{"compound": "Hf3Cr3As2P", "space_group": "P-6", "method": "HSE06", "cell volume (Z = 1) [Å³]": 134.0}
{"compound": "Ag8Ru8O27", "space_group": "R3m", "method": "r2SCAN", "cell volume V (hexagonal axes) [Å³]": 1548, "number of atoms in the cell": 129}
{"compound": "SrTa2O6", "space_group": "Pnma", "method": "r2SCAN0", "unit cell volume (Z = 4) [Å³]": 468.0, "volume per atom [Å³]": 13.00}
{"compound": "WO₃", "space_group": "P2₁/c, no. 14", "method": "PBEsol", "unit-cell volume [Å³]": 218.3, "number of atoms in the cell": 16}
{"compound": "AgGaS₂", "space_group": "Cc, no. 9", "method": "PBEsol", "remark": "doubtful: it relaxed to a cell whose proportions differ from the given one's by over 8%", "volume of the conventional unit cell [Å³]": 335.0, "number of atoms in the cell": 16}
{"compound": "W2MnFe3", "space_group": "P63/mmc", "method": "r2SCAN", "unit cell volume [Å³]": 150.6, "number of formula units Z": 2}
{"compound": "vacancy-ordered double perovskite Cs₂TeBr₆", "space_group": "Fm3̄m, no. 225", "method": "HSE06", "conventional cell volume [Å³]": 1412, "number of formula units Z": 4}
{"compound": "CuMnO3", "space_group": "P-1", "method": "r2SCAN+U", "volume of the unit cell (10 atoms) [Å³]": 97.20, "volume per atom [Å³]": 9.720}
{"compound": "CuZn₂AlTe₄", "space_group": "C2, no. 5", "method": "HSE06", "unit cell volume [Å³]": 451.4, "number of atoms in the cell": 16}
{"compound": "Cs₂UBr₆", "space_group": "Fm3̄m, no. 225", "method": "r2SCAN+U", "unit cell volume (36 atoms) [Å³]": 1415}
{"compound": "LiTlBr₂Cl₂", "space_group": "Cm, no. 8", "method": "rev-vdW-DF2", "cell volume V (Z = 2) [Å³]": 314.3}
{"compound": "Hf₂Zr₂Se₅Te₃", "space_group": "Pm, no. 6", "method": "HSE06+D3(BJ)", "unit cell volume (12 atoms) [Å³]": 307.0}